Computed values

With r2SCAN with HSE06 band edges, we obtain for InAs(100) covered by ZrSi (remark: this method failed a lab check: a barrier's change between two contacts on one III–V crystal; this method failed a lab check: a barrier's change between two nitrides or other such compounds on Si or Ge) an electron barrier of -0.41 eV and a hole barrier of 0.66 eV.